DFT results

Zr5Si3 in contact with Si(001), with segregated Te was studied in r²SCAN with HSE06 band edges (remark: this method failed its lab check), where its electron barrier height equals 0.31 eV and its hole barrier height equals 0.80 eV. the tungsten nitride WN2 (P6422) was studied in HSE06 (remark: doubtful: it includes the strain energy of another functional's geometry), where its formation energy from the elements equals -0.13 eV atom⁻¹. KAgPuSeS2 (P21/m) was studied in r²SCAN+rVV10, where its modulus of the Pu atomic spin moment with SO coupling equals 3.95 μ_B and its net spin moment with SOC equals 3.91 μB per formula unit. Within optB88-vdW, Ga4BAs5 (I-4m2) (+1% axial strain in the [100] direction) is found to have a calculated smallest valence-to-conduction band gap at the same k-point of 0.337 eV. LiRhS4 (P21/c) (at 300 K) was studied in r2SCAN, where its wavenumber below which vibrational modes carry 50% of the heat current equals 88 cm-1 and its wavenumber below which vibrational modes carry 90% of the heat current equals 173 cm-1. Within r2SCAN, the calcium palladium arsenide CaPd7As2 (I4/mmm) is found to have a shortest Pd–As bond length of 2.46 Å and a shortest Ca–Pd bond length of 2.88 Å. The (001) surface plane of rubidium sodium sulfide RbNaS (P4/nmm) (terminated by Rb over S) was studied in r²SCAN+rVV10, where its surface energy per unit area equals 0.26 J m⁻². a ScSbTe(010) slab (Pnma) (6.1 Å thin film) was studied in optPBE-vdW, where its calculated bandgap energy equals 0.00 eV. the barium gold zirconium telluride Ba2AuZrTe5 (Cmc21) was studied in r²SCAN+rVV10, where its Te 5s orbital occupancy per atom equals 1.8, its EF-referenced center of mass of the occupied Te 5s partial DOS equals -10.64 eV, its Te 5p orbital occupancy per atom equals 4.8 and its EF-referenced center of mass of the occupied Te 5p partial DOS equals -2.10 eV. Within r²SCAN with spin–orbit coupling, electrons in cesium telluride Cs2Te2 (Pbam) (remark: The undoped crystal's own electrons and holes change the coefficient by 10 μV/K or more up to 10¹⁸ per cm³ at 900 K, and the second set's often at heavier doping and lower temperature too. Those values hang on the gap, and on giving electrons and holes the same relaxation time. r2SCAN usually makes a gap too narrow. HSE06 gives these bands a gap of 1.74 eV) is found to have a maximum power factor divided by relaxation time at 300 K of 9.1 ×10¹⁰ W/(m K² s), a maximum power factor divided by relaxation time at 600 K of 18 ×10¹⁰ W/(m K² s) and a maximum power factor divided by relaxation time at 900 K of 23 ×10¹⁰ W/(m K² s). the sodium actinium plutonium sulfide Na4Ac3PuS8 (R-3m) was studied in r²SCAN+rVV10, where its formation energy relative to the convex hull equals 16 meV/atom, its cohesive energy equals 4.82 eV atom⁻¹, its calculated density equals 5.07 g/cm^3 and its formation energy per atom including spin-orbit coupling equals -2.039 eV atom⁻¹. the Ca-In compound CaIn3 (I4/mmm) was studied in r2SCAN, where its shortest Ca–In bond length equals 3.27 Å and its NN In–In separation equals 3.27 Å. melt-quenched amorphous Ge–Si–Te (11 at.% Ge, 23 at.% Si and 66 at.% Te) was studied in r²SCAN with HSE06's shift (remark: a learned potential made the glass; this method failed a lab check: Tauc gap, between like materials), where its calculated optical gap E_opt from Tauc extrapolation equals 0.880 eV. the cubic Ge(111)/rhombohedral Al2O3(0001) heterointerface was studied in r²SCAN+rVV10 with HSE06 band edges, where its barrier height for holes going from Ge to Al2O3 equals 3.88 eV and its barrier height for electrons going from Al2O3 to Ge equals -3.64 eV. Measurements on the interface of Ge with Al2O3 find a conduction band offset of 2.1 eV (Al2O3's edge is the higher, film, ALD oxide, threshold extrapolated to zero field, Ge gap subtracted, internal photoemission). Within r²SCAN+U+rVV10 shifted to the HSE06 gap, the vanadium tungsten bromide V2WBr12 (C2/m) is found to have a n at 589 nm along the indicatrix axis 23° from the crystallographic c axis of 3.09, a principal refractive index at 589 nm (24° from a) of 3.31 and a refractive index along the b axis at 589 nm of 3.46. Within r2SCAN, GaInCu2Ni2Ti2 (P-4m2) is found to have a wavelength of the reflectance dip of 440 nm and a dip reflectivity R_dip of 42 %.